Simulation summary

Sc₂ZrOs₂Cd (space group #123) by DFT-r2SCAN → magnetic moment 0.0 μB per atom
LiAgAl₂Se₄ (space group #82), temperature: 300, mass of: Li, mass: 107.9 by Boltzmann equation in r2SCAN, with Li's mass set to 107.9 → mean lattice thermal conductivity at 300 K by the Boltzmann equation in r2SCAN, with one element's mass changed 2.08 W/(m K), lattice thermal conductivity in its best direction at 300 K by the Boltzmann equation in r2SCAN, with one element's mass changed 2.15 W/(m K), lattice thermal conductivity in its worst direction at 300 K by the Boltzmann equation in r2SCAN, with one element's mass changed 1.94 W/(m K), ratio of the best direction's lattice thermal conductivity to the worst's at 300 K by the Boltzmann equation in r2SCAN, with one element's mass changed 1.11, mean lattice thermal conductivity with one isotope of each element at 300 K by the Boltzmann equation in r2SCAN, with one element's mass changed 2.10 W/(m K), mean width of the phonons, as a share of their frequency, at 300 K by the Boltzmann equation in r2SCAN, with one element's mass changed 2.43 %
ScRuSi₂ (space group #62) by DFT-r2SCAN → colour CIELAB (L*) 75, colour CIELAB (a*) -1, colour CIELAB (b*) 2, colour CIELAB (C*) 2
C₄H₈N₂O (space group #14) by r2SCAN+rVV10 → bulk modulus 16 GPa
Tl₂PbI₃Cl (space group #8) by AM05 → calculated band gap 2.3 eV
SiTeSe (space group #12) by r2SCAN+rVV10 → band centre from the Fermi level (filled shells, Se 4p) -3.39 eV
LiInO₂ (space group #141), electrons by r2SCAN + spin-orbit coupling → Seebeck coefficient at 300 K (doping 1e+18 per cm³) -342 μV/K, Seebeck coefficient at 300 K (doping 1e+19 per cm³) -158 μV/K, Seebeck coefficient at 300 K (doping 1e+20 per cm³) -44 μV/K
NdRh₂Ge₂ (space group #139), (001) slab, terminated by half a layer of Nd over Ge by DFT-r2SCAN → work function 2.4 eV